r²SCAN+rVV10 gives an Au(111)/Al2Ge2O7(11-1) stack (remark: this method failed a lab check: work of separation) an interfacial work of separation of 0.529 J/m².

r²SCAN+rVV10 gives ordered SnTe0.5Se1.5 [Pm] an energy cost of exfoliation per unit area (ΔE_exf) of 17.3 meV/Å², an E_exf of 76 meV per atom and a vacuum potential jump across the isolated layer of 0.25 eV.

r²SCAN+rVV10 predicts that the (100) face of LuAlO3 perovskite (atoms: as cut) has a surface ionisation potential from a semi-local functional of 8.08 eV and a surface electron affinity at the semilocal level of 1.28 eV.

r2SCAN meta-GGA predicts that HfTiPd2Sn2 [Pm] has a formation energy of -0.7 eV atom⁻¹.

HSE06 hybrid DFT gives a Ge-on-Te antisite in MgGeTeO6 [P-31c] a (2-/-) thermodynamic transition level above the valence band edge of 2.20 eV and a (2-/-) thermodynamic transition level below the conduction band edge of 2.52 eV.

GW (G0W0@r²SCAN) gives Bi2ZrO4F2 [I4/mmm] (start: r²SCAN) a calculated band-gap energy of 4.5 eV.

r2SCAN meta-GGA predicts that Ti10GaSb6 [P-31m] has a Drude plasma energy ħΩ_p of 2.03 eV, an rms Fermi velocity ⟨v_F²⟩^(1/2) of 2.10 ×10⁵ m/s, a ρλ of 28.7 ×10⁻¹⁶ Ω m², a lowest free-carrier plasma energy of 1.59 eV, a maximum plasma frequency of 2.71 eV and a ρλ along the most favorable axis of 18.0 ×10⁻¹⁶ Ω m².

r²SCAN+rVV10 gives Se0.87As0.08S0.05 glass (remark: a learned potential made the glass; this method failed its lab check; its conductivities tend to be low) an Allen-Feldman thermal conductivity at 600 K of 0.136 W m⁻¹ K⁻¹.

r2SCAN meta-GGA gives IrGe4 [P3121] (T/K = 300) (remark: metallic, and in good metals electrons carry most of the heat; the lattice part leaves out scattering by electrons, so may be too high) a κ_lat of 4.5 W m⁻¹ K⁻¹, a kL (no isotope scattering) of 4.6 W m⁻¹ K⁻¹, a polycrystalline lattice thermal conductivity (100 nm grain size) of 2.5 W m⁻¹ K⁻¹, a thermal diffusivity α (lattice only) of 2.0 mm²/s, a CV per unit volume of 2.24 MJ/(m³ K) and a Cv-weighted anharmonic phonon linewidth as % of frequency of 1.3.

r²SCANh predicts that B4C [Cm] (remark: in the model cell's axes, which needn't be the real crystal's) has a C11 of 531 GPa, a C12 of 98.4 GPa, a C13 of 93.2 GPa, a C33 of 587 GPa, a C44 of 220 GPa and a C66 of 202 GPa.

PET-MAD-S 1.6 (machine-learned potential) predicts that Nb6WAl [Pm-3] has a VRH shear modulus G of 42.15 GPa, a Hill-averaged Young's modulus of 115.4 GPa, a C11 of 191.9 GPa, a C12 of 123.9 GPa, a C44 of 48.68 GPa and a Poisson's ratio (Hill) of 0.369.

HISS predicts that W on the Fe site (4-fold site) in Fe3O4 [Fd-3m] (1 out of 12) has a total magnetization of the cell of 48 Bohr magnetons and a maximum site-projected spin moment of 4.114 Bohr magnetons.

HSE06 hybrid DFT predicts that Sc4RhIn [P4/mmm] has a lowest zone-center optical phonon frequency (negative if imaginary) of 79.29 cm-1.

HSE06 hybrid DFT gives the vacancy-Zn pair (V_Ga–Zn_Ga) in α-GaN (remark: Zn_Ga–v_Ga can rearrange into a lower defect) a spin magnetic moment in the -2 charge state of 2 Bohr magnetons and a spin magnetic moment in the -3 charge state of 1 Bohr magnetons.

r²SCAN and r²SCAN+rVV10 predicts that Ag2CdSiTe2Se2 [C2] (remark: signs depend on the cell's orientation) has a r43^ion of 0.76 pm/V, a r32^ion of 0.69 pm/V, a r22^ion of 0.39 pm/V, a r41^ion of 0.52 pm/V, a r52^ion of 0.53 pm/V and a r63^ion of 0.04 pm/V.

r²SCAN+rVV10 with HSE06 band edges predicts that R-3m NaYS2(10-14) on Pm-3m BaSnO3(100) has a VBO (film − the substrate) of 1.64 eV and a CBO (film − the substrate) of 2.24 eV.

DFT (PBEsol) gives Li3PSe4 [I-42m] a formation energy of -0.7 eV atom⁻¹.

DFT (PBEsol) predicts that Sc3TiZn4 [P4/mmm] (remark: without LO-TO splitting) has a top zone-centre optical mode of 230 cm-1.

r2SCAN meta-GGA predicts that ZrMnCo2Ir2Al2 [P-4m2] has a calculated Eg^SOC of 0.00 eV.

DFT (PBEsol) gives ordered InAs0.25Sb0.75 [Pmm2] a relative energy vs. I-42m ordering of 1.884 meV per atom.

r²SCAN+SOC gives WCrNiIr [Pmmm] a spin magnetization of 0.22 T.

r2SCAN meta-GGA predicts that Y9Mg5Ni4 [P4/mmm] has an elastic stiffness constant C11 of 70.6 GPa, an elastic stiffness constant C12 of 43.7 GPa, an elastic stiffness constant C13 of 43.1 GPa, an elastic stiffness constant C33 of 86.0 GPa, an elastic stiffness constant C44 of 33.4 GPa and an elastic stiffness constant C66 of 23.2 GPa.

r²SCAN+rVV10 predicts that La3HfSb5 [P63/mcm] has a perceptual lightness L* of 75, an a* (CIELAB colour) of 0.00, a CIELAB b* of 0.00 and a colour coordinate C* (CIELAB) of 0.00.

r²SCAN+rVV10 gives Cs2RuBr2Cl4 [I4/mmm] a minimum ruthenium–chlorine bond distance d_min of 2.34 Å, a minimum ruthenium–bromine bond distance d_min of 2.51 Å and a minimum cesium–chlorine bond distance d_min of 3.63 Å.

r²SCAN+rVV10 with HSE06 band edges gives a Na2HgO2(001)/tetragonal BaTiO3(110) junction a VBO (film − the substrate) of 1.11 eV and a CBO (film − the substrate) of 0.613 eV.

r²SCAN+rVV10 predicts that a MgB2(10-11)/MgO(100) stack has a minimum interfacial distance of 1.70 Å and a dipole potential step across the interface of 1.91 eV.

r²SCAN+rVV10 predicts that Y2ScIn3Se6 [C2/m] has a shear modulus of 26.0 GPa, a tensile modulus of 65.2 GPa, a Poisson ratio (ν) of 0.25, a volumetric mass density of 5.33 g cm⁻³, a modulus of hydrostatic compression of 44.2 GPa and an A^U of 0.70.

r²SCAN+rVV10 and r²SCAN predicts that GeAsP [C2] has an electron Fröhlich parameter αe of 0.119, a polaron binding energy for electrons of 3.7 meV, a polaron effective mass m*p (electron) of 0.44 m_e and a mean longitudinal optical phonon energy of 31 meV.

HISS gives a neutral Mn-on-Zr antisite (13-fold site) in Zr3Mn2Au [P4/mmm] (24-atom simulation cell) a D(E) averaged from about 0.4 eV below to about 0.4 eV above EF of 0.570 states/eV per atom, a spin polarisation in the vicinity of the Fermi level of -14.44 %, a total magnetization of the cell of 26.54 Bohr magnetons and a maximum site-projected spin moment of 4.377 Bohr magnetons.

r²SCAN+rVV10 predicts that Ga2Se2S [Imm2] has a vibrational free energy F_vib at T = 50 K of 33 meV per atom, a vibrational free energy F_vib at T = 100 K of 29 meV per atom, a vibrational free energy F_vib at T = 200 K of 10 meV per atom, a vibrational free energy F_vib at T = 298 K of -20 meV per atom, a vibrational free energy F_vib at T = 600 K of -154 meV per atom and a vibrational free energy F_vib at T = 1000 K of -391 meV per atom.

r2SCAN meta-GGA predicts that W2N [P42/mnm] (at the lattice parameters of Ti2N) has a calculated band-gap energy of 0.0 eV.

DFT-LDA gives Bi substituting for S (site 2 of 2) in TaW3S2Se6 [P3m1] (1 in 6) a D(E) averaged from about 0.4 eV below to about 0.4 eV above EF of 0.330 states/eV per atom.